Simulation summary

LDA predicts that Pb2SSe (space group C2/m, no. 12) has a volume of the unit cell of 418.8 Å³, a number of formula units Z of 4 and a volume per atom of 26.17 Å³.

PET-MAD-S 1.6 (machine-learned potential) predicts that RuCuAl4 (space group Cmmm, no. 65) has a conventional cell volume of 167.0 Å³ and a number of atoms in the cell of 12.

r2SCAN+rVV10 gives GeSeS3 (space group C2, no. 5) a volume of the conventional unit cell (160 atoms) of 4034 Å³.

HISS predicts that SrAgBi (space group P6_3mc, no. 186) has a volume of the conventional unit cell (Z = 2) of 179.7 Å³ and a volume per atom of 29.95 Å³.

r2SCAN predicts that CaCu3Si2 (space group P6/mmm, no. 191) has a unit cell volume of 90.21 Å³, a number of formula units Z of 1 and a volume per atom of 15.03 Å³.

r2SCAN predicts that Ca4AuSn3 (space group P4/mmm, no. 123) has a unit cell volume (Z = 1) of 214.5 Å³.

r2SCAN+rVV10 gives Ti2NbPd (space group Fm-3m) a unit cell volume (Z = 4) of 253.4 Å³.

r2SCAN predicts that Sr7Ag2Al6F34 (space group C2/m) has a unit cell volume of 1259 Å³, a number of formula units Z of 2 and a volume per atom of 12.85 Å³.

mBEEF predicts that Mg2IrSi2 (space group P4/mbm, no. 127) has a volume of the conventional unit cell of 157.9 Å³ and a number of formula units Z of 2.

r2SCAN predicts that KBeSb (space group P6_3/mmc, no. 194) has a cell volume of 166.2 Å³ and a number of atoms in the cell of 6.

PBE predicts that stishovite (SiO2) (space group P42/mnm) has a cell volume of 48.86 Å³ and a number of atoms in the cell of 6.

HSE06 predicts that Mg7GeMo16O56 (space group P1, no. 1) has a cell volume (80 atoms) of 1322 Å³.

LDA gives B2 NiMn (space group Pm-3m) a unit cell volume (2 atoms) of 22.65 Å³ and a volume per atom of 11.33 Å³.

PET-OMat-S (machine-learned potential) predicts that Mg4RuCu3 (space group P4/mmm, no. 123) has a cell volume of 124.3 Å³, a number of formula units Z of 1 and a volume per atom of 15.54 Å³.

PW91 predicts that ordered BaZr0.5Ti0.5O3 (space group Fm-3m, no. 225) has a unit cell volume (40 atoms) of 559.3 Å³.

r2SCAN predicts that V5WAl2 (space group P-4m2) has a cell volume of 112.2 Å³ and a number of formula units Z of 1.